First-principles data

BaCaCdSb₂ in Cmc2₁, #36 / r2SCAN+rVV10 / magnetic moment: 0.00 μB/formula unit
NaCaPt₂P₂ in P3̄m1, #164 / DFT (PBE) / magnetic moment: 0.00 μB/formula unit
MgSbO(BO3) in Pnma / hybrid DFT (HSE06) / magnetic moment: 0.00 μB/formula unit
BaZn3O4 in P21/m / r2SCAN+rVV10 / magnetic moment: 0.00 μB/formula unit
LiLa₂Cu₂ in P4/mbm, #127 / DFT (PBEsol) / magnetic moment: 0.00 μB/formula unit
K3VO3S in P21/m / DFT (r2SCAN) / magnetic moment: 0.00 μB/formula unit
LiAu7 in Fm-3m / DFT (r2SCAN) / magnetic moment: 0.00 μB/formula unit
Sr₂Ca(BO₃)₂ in C2/c, #15 / DFT (r2SCAN) / magnetic moment: 0.00 μB/formula unit